Simulation summary

Q: What does r2SCAN+U give for mullite-type YMn2O5?
A: The r2SCAN+U BTE phonon MFP at 50% thermal conductivity accumulation at 300 K is 67.2 nm, the four-phonon scattering fraction for heat-carrying modes at 300 K from the Boltzmann transport equation with r2SCAN+U is 2.8 % and the Δκ_lat/κ_lat on full isotopic enrichment of every element (r2SCAN+U, 300 K) is 0.36 %.

Q: What does r2SCAN+U give for Ba2Cu(AsO4)2 (No. 12)?
A: The r2SCAN+U BTE phonon MFP at 50% thermal conductivity accumulation at 300 K is 13.9 nm and the four-phonon scattering fraction for heat-carrying modes at 300 K from the Boltzmann transport equation with r2SCAN+U is 17.8 %.